When La2Rh2Sn (space group P4/mbm, No. 127) is calculated with r²SCAN, the lightness (L*) is 76, the a* is 2, the b* (CIELAB color) is -1 and the CIELAB chroma C* is 3.
We ran r²SCAN on BaAgAuF6 (space group C2, No. 5) and found that its mean Bader charge on silver atoms is 0.78 e, its mean Bader charge on barium atoms is 1.77 e, its mean Bader charge on gold atoms is 1.42 e and its mean Bader charge on fluorine atoms is -0.66 e.
We ran WC on NiSiO3 (space group R-3, No. 148) (-2.25% [0001] uniaxial strain) and found that its net magnetization is 0.40 μ_B/atom.
We ran r2SCAN+U+rVV10 on NiO2F (space group P-1, No. 2) and found that its 44 component of the elastic stiffness tensor in Voigt notation is 12.5 GPa, its 55 component of the elastic stiffness tensor in Voigt notation is 16.5 GPa, its 66 component of the elastic stiffness tensor in Voigt notation is 46.3 GPa, its 14 component of the elastic stiffness tensor in Voigt notation is 0.3 GPa, its 15 component of the elastic stiffness tensor in Voigt notation is -0.5 GPa and its 16 component of the elastic stiffness tensor in Voigt notation is 0.0 GPa.